Computed values

| Compound | Symmetry | Case | Method | Remark | Result |
|---|---|---|---|---|---|
| VSbO2F6 | P-1 | holes | r²SCAN with spin–orbit coupling | The holes are so heavy that they may hop rather than move in bands, which the calculation assumes | Seebeck coefficient at 900 K (doping 1e+18 per cm³) 807 μV/K; Seebeck coefficient at 900 K (doping 1e+19 per cm³) 608 μV/K; Seebeck coefficient at 900 K (doping 1e+20 per cm³) 410 μV/K; Seebeck coefficient at 900 K (doping 1e+21 per cm³) 208 μV/K |
| LaY2ScSe6 | R3 | holes in the valence band | r²SCAN with spin–orbit coupling | - | Seebeck coefficient at 900 K (doping 1e+18 per cm³) 717 μV/K; Seebeck coefficient at 900 K (doping 1e+19 per cm³) 520 μV/K; Seebeck coefficient at 900 K (doping 1e+20 per cm³) 326 μV/K; Seebeck coefficient at 900 K (doping 1e+21 per cm³) 156 μV/K |
| RbBe2P3O10 | C2/c | holes in the valence band | r²SCAN with spin–orbit coupling | The holes are so heavy that they may hop rather than move in bands, which the calculation assumes | Seebeck coefficient at 900 K (doping 1e+18 per cm³) 808 μV/K; Seebeck coefficient at 900 K (doping 1e+19 per cm³) 610 μV/K; Seebeck coefficient at 900 K (doping 1e+20 per cm³) 411 μV/K; Seebeck coefficient at 900 K (doping 1e+21 per cm³) 206 μV/K |
| TaCoGe | Pnma | electrons | HSE06 with spin–orbit coupling | - | Seebeck coefficient at 900 K (doping 1e+18 per cm³) 5 μV/K; Seebeck coefficient at 900 K (doping 1e+19 per cm³) 4 μV/K; Seebeck coefficient at 900 K (doping 1e+20 per cm³) 3 μV/K; Seebeck coefficient at 900 K (doping 1e+21 per cm³) -16 μV/K |
| Sr2CeO4 | Pbam | holes in the valence band | HSE06 with spin–orbit coupling | - | Seebeck coefficient at 900 K (doping 1e+18 per cm³) 812 μV/K; Seebeck coefficient at 900 K (doping 1e+19 per cm³) 614 μV/K; Seebeck coefficient at 900 K (doping 1e+20 per cm³) 416 μV/K; Seebeck coefficient at 900 K (doping 1e+21 per cm³) 220 μV/K |
| CdP2 | I4_122 | conduction-band electrons | HSE06 with spin–orbit coupling | - | Seebeck coefficient at 900 K (doping 1e+18 per cm³) -550 μV/K; Seebeck coefficient at 900 K (doping 1e+19 per cm³) -354 μV/K; Seebeck coefficient at 900 K (doping 1e+20 per cm³) -173 μV/K |
| Ca6Se5S | C2/m | holes | r²SCAN with spin–orbit coupling | - | Seebeck coefficient at 900 K (doping 1e+18 per cm³) 645 μV/K; Seebeck coefficient at 900 K (doping 1e+19 per cm³) 448 μV/K; Seebeck coefficient at 900 K (doping 1e+20 per cm³) 256 μV/K; Seebeck coefficient at 900 K (doping 1e+21 per cm³) 108 μV/K |
| CaGa2O4 | Pna2_1 | holes in the valence band | HSE06 with spin–orbit coupling | The holes are so heavy that they may hop rather than move in bands, which the calculation assumes | Seebeck coefficient at 900 K (doping 1e+18 per cm³) 840 μV/K; Seebeck coefficient at 900 K (doping 1e+19 per cm³) 642 μV/K; Seebeck coefficient at 900 K (doping 1e+20 per cm³) 443 μV/K; Seebeck coefficient at 900 K (doping 1e+21 per cm³) 245 μV/K |
| Ag9BS6 | P1 | holes | HSE06 with spin–orbit coupling | - | Seebeck coefficient at 900 K (doping 1e+18 per cm³) 717 μV/K; Seebeck coefficient at 900 K (doping 1e+19 per cm³) 567 μV/K; Seebeck coefficient at 900 K (doping 1e+20 per cm³) 370 μV/K; Seebeck coefficient at 900 K (doping 1e+21 per cm³) 181 μV/K |
| KAlH4P4O14 | P-1 | conduction-band electrons | r²SCAN with spin–orbit coupling | - | Seebeck coefficient at 900 K (doping 1e+18 per cm³) -554 μV/K; Seebeck coefficient at 900 K (doping 1e+19 per cm³) -357 μV/K; Seebeck coefficient at 900 K (doping 1e+20 per cm³) -172 μV/K |
| Ba2SrTeO6 | R-3 | electrons | HSE06 with spin–orbit coupling | - | Seebeck coefficient at 900 K (doping 1e+18 per cm³) -536 μV/K; Seebeck coefficient at 900 K (doping 1e+19 per cm³) -339 μV/K; Seebeck coefficient at 900 K (doping 1e+20 per cm³) -160 μV/K |
| Sn2SiF8 | C2/m | holes in the valence band | HSE06 with spin–orbit coupling | - | Seebeck coefficient at 900 K (doping 1e+18 per cm³) 801 μV/K; Seebeck coefficient at 900 K (doping 1e+19 per cm³) 603 μV/K; Seebeck coefficient at 900 K (doping 1e+20 per cm³) 404 μV/K; Seebeck coefficient at 900 K (doping 1e+21 per cm³) 202 μV/K |
| AgP3O8 | C2/m | holes in the valence band | r²SCAN with spin–orbit coupling | The holes are so heavy that they may hop rather than move in bands, which the calculation assumes | Seebeck coefficient at 900 K (doping 1e+18 per cm³) 841 μV/K; Seebeck coefficient at 900 K (doping 1e+19 per cm³) 642 μV/K; Seebeck coefficient at 900 K (doping 1e+20 per cm³) 443 μV/K; Seebeck coefficient at 900 K (doping 1e+21 per cm³) 240 μV/K |
| Pr2O2S | P-3m1 | holes in the valence band | r²SCAN with spin–orbit coupling | - | Seebeck coefficient at 900 K (doping 1e+18 per cm³) 744 μV/K; Seebeck coefficient at 900 K (doping 1e+19 per cm³) 546 μV/K; Seebeck coefficient at 900 K (doping 1e+20 per cm³) 350 μV/K; Seebeck coefficient at 900 K (doping 1e+21 per cm³) 169 μV/K |
| InGa2F9 | P321 | conduction-band electrons | r²SCAN with spin–orbit coupling | - | Seebeck coefficient at 900 K (doping 1e+18 per cm³) -553 μV/K; Seebeck coefficient at 900 K (doping 1e+19 per cm³) -356 μV/K; Seebeck coefficient at 900 K (doping 1e+20 per cm³) -171 μV/K |
| Ba2MgC6O6N6 | R-3 | conduction-band electrons | r²SCAN with spin–orbit coupling | - | Seebeck coefficient at 900 K (doping 1e+18 per cm³) -784 μV/K; Seebeck coefficient at 900 K (doping 1e+19 per cm³) -585 μV/K; Seebeck coefficient at 900 K (doping 1e+20 per cm³) -387 μV/K; Seebeck coefficient at 900 K (doping 1e+21 per cm³) -191 μV/K |
| Ca2InSbO6 | P21/c | electrons | HSE06 with spin–orbit coupling | - | Seebeck coefficient at 900 K (doping 1e+18 per cm³) -518 μV/K; Seebeck coefficient at 900 K (doping 1e+19 per cm³) -322 μV/K; Seebeck coefficient at 900 K (doping 1e+20 per cm³) -143 μV/K |
| NaSrAs | P-62m | conduction-band electrons | HSE06 with spin–orbit coupling | - | Seebeck coefficient at 900 K (doping 1e+18 per cm³) -403 μV/K; Seebeck coefficient at 900 K (doping 1e+19 per cm³) -217 μV/K; Seebeck coefficient at 900 K (doping 1e+20 per cm³) -105 μV/K |
| cryolite-type Na3AlH6 | - | holes in the valence band | r²SCAN with spin–orbit coupling | - | Seebeck coefficient at 900 K (doping 1e+18 per cm³) 745 μV/K; Seebeck coefficient at 900 K (doping 1e+19 per cm³) 547 μV/K; Seebeck coefficient at 900 K (doping 1e+20 per cm³) 350 μV/K; Seebeck coefficient at 900 K (doping 1e+21 per cm³) 164 μV/K |
| antiperovskite Er3AlC | - | conduction-band electrons | hybrid DFT (HSE06) | - | Seebeck coefficient at 900 K (doping 1e+18 per cm³) -26 μV/K; Seebeck coefficient at 900 K (doping 1e+19 per cm³) -27 μV/K; Seebeck coefficient at 900 K (doping 1e+20 per cm³) -37 μV/K; Seebeck coefficient at 900 K (doping 1e+21 per cm³) -62 μV/K |
| Th2B2C3 | Pnnm | holes in the valence band | HSE06 with spin–orbit coupling | - | Seebeck coefficient at 900 K (doping 1e+18 per cm³) -27 μV/K; Seebeck coefficient at 900 K (doping 1e+19 per cm³) -27 μV/K; Seebeck coefficient at 900 K (doping 1e+20 per cm³) -26 μV/K; Seebeck coefficient at 900 K (doping 1e+21 per cm³) -18 μV/K |